First-principles data

We ran r²SCAN+rVV10 shifted to the HSE06 gap on monoclinic RbScSiSe₄ in P2₁/m, no. 11 and found that its calculated absorption onset energy minus bandgap is 0.30 eV, its photon energy at which the direct absorption coefficient reaches 10 μm⁻¹ is 3.40 eV, its optical absorption coefficient for vertical transitions at a wavelength of 589 nm is 0.00 per μm and its theoretical maximum power conversion efficiency of a 0.5 μm thick solar cell from direct absorption is 9.6 %.
When tetragonal Pd₄Cu₄Zn in I4/mmm, no. 139 is calculated with r²SCAN, the Pd 4d partial density of states at the Fermi level per eV per Pd atom is 0.25, the Cu 3d partial density of states at the Fermi level per eV per Cu atom is 0.12 and the Zn 3d partial density of states at the Fermi level per eV per Zn atom is 0.008.
When rock salt TiN (1 0 0) in Fm-3m, no. 225 is calculated with the study of adsorption in HSE06 (starting from r²SCAN's structures), the energy of hydrogen adsorption with the Heyd–Scuseria–Ernzerhof (HSE06) functional is 0.13 eV.
We ran r²SCAN on V5Mo4Au in P4/mmm and found that its Re(ε) at 633 nm is -3.0 and its imaginary permittivity ε″ at 633 nm is 28.